| Formula | Space group | System | Method | Remark | Result | observed |
|---|---|---|---|---|---|---|
| IrMn$_{3}$Ti$_{2}$Hf$_{2}$ | Pmmm | (100) biaxial strain, ε = -0.8% | PBEsol+DMFT | - | Sommerfeld coefficient 23.744 mJ/(mol K²) | - |
| PtCo$_{2}$La$_{5}$ | I4/mcm | - | r²SCAN | - | energy above hull (E$_{hull}$) 108 meV/atom; atomization energy per atom 4.63 eV per atom; DOS at E$_{F}$ 0.79 per eV per atom; bare Sommerfeld coefficient 14.96 mJ/(mol K²); crystal density 8.22 g/cm³; SOC-corrected formation energy -0.277 eV per atom | - |
| wurtzite-stannite CdCu$_{2}$SiS$_{4}$ | - | - | r²SCAN | - | heat capacity at 50 K and constant volume 52.8 J/(mol K); heat capacity at 100 K and constant volume 102.4 J/(mol K); heat capacity at 200 K and constant volume 156.0 J/(mol K); heat capacity at 298 K and constant volume 176.0 J/(mol K); heat capacity at 600 K and constant volume 192.8 J/(mol K); heat capacity at 1000 K and constant volume 196.8 J/(mol K) | - |
| Y$_{3}$Ca | P$\bar{6}$m2 | - | r²SCAN | - | energy above hull (E$_{hull}$) 39 meV/atom; atomization energy per atom 3.57 eV per atom; DOS at E$_{F}$ 0.72 per eV per atom; bare Sommerfeld coefficient 6.80 mJ/(mol K²); crystal density 3.61 g/cm³ | - |
| Ir$_{3}$Fe | P6$_{3}$/mmc | - | PBEsol+DMFT | not the ground state | Sommerfeld coefficient 24.488 mJ/(mol K²) | - |
| Ti$_{4}$CaO$_{9}$ | P4/n | - | r²SCAN | - | heat capacity at 50 K and constant volume 28 J/(mol K); heat capacity at 100 K and constant volume 97 J/(mol K); heat capacity at 200 K and constant volume 200 J/(mol K); heat capacity at 298 K and constant volume 256 J/(mol K); heat capacity at 600 K and constant volume 318 J/(mol K); heat capacity at 1000 K and constant volume 337 J/(mol K) | - |
| Y$_{3}$AsP$_{2}$ | P$\bar{3}$m1 | - | r²SCAN | - | energy above hull (E$_{hull}$) 3 meV/atom; atomization energy per atom 5.52 eV per atom; DOS at E$_{F}$ 0.08 per eV per atom; bare Sommerfeld coefficient 1.08 mJ/(mol K²); crystal density 4.75 g/cm³ | - |
| Ba2Rh3 | P-3m1 | - | r2SCAN+rVV10 | - | energy above hull (E$_{hull}$) 67 meV/atom; atomization energy per atom 4.50 eV per atom; DOS at E$_{F}$ 1.53 per eV per atom; bare Sommerfeld coefficient 18.00 mJ/(mol K²); crystal density 6.21 g/cm³ | - |
| W$_{2}$Ti$_{4}$C$_{3}$S$_{3}$ | C2/c | - | r²SCAN | - | energy above hull (E$_{hull}$) 95 meV/atom; atomization energy per atom 6.54 eV per atom; DOS at E$_{F}$ 0.34 per eV per atom; bare Sommerfeld coefficient 9.7 mJ/(mol K²); crystal density 7.58 g/cm³; SOC-corrected formation energy -0.995 eV per atom | - |
| β-divanadium nitride (V2N) | - | - | r²SCAN | - | 50 K vibrational entropy 0.9 J/(mol K); 100 K vibrational entropy 8.1 J/(mol K); 200 K vibrational entropy 29.7 J/(mol K); 298 K vibrational entropy 49.5 J/(mol K); 600 K vibrational entropy 93.6 J/(mol K); 1000 K vibrational entropy 129.9 J/(mol K) | standard entropy 53.4 J/(mol K) (298 K) |
| Mg2Rh3Ge | P-3m1 | - | r²SCAN | - | energy above hull (E$_{hull}$) 0.0 meV/atom; atomization energy per atom 4.60 eV per atom; DOS at E$_{F}$ 0.22 per eV per atom; bare Sommerfeld coefficient 3.12 mJ/(mol K²); crystal density 8.47 g/cm³ | - |
| Pt$_{8}$Ni$_{2}$Co | C2/m | - | r²SCAN | - | energy above hull (E$_{hull}$) 26 meV/atom; atomization energy per atom 5.50 eV per atom; DOS at E$_{F}$ 0.92 per eV per atom; bare Sommerfeld coefficient 23.9 mJ/(mol K²); crystal density 18.35 g/cm³; SOC-corrected formation energy -0.082 eV per atom | - |